Calculated properties

- PtCuSr₃O₆ (C2/c): DFT (r2SCAN) mean field temperature 27 K, Curie Weiss temperature -26 K
- W₂FeYO₈ (P1̄): DFT (r2SCAN) mean field temperature 286 K, Curie Weiss temperature -83 K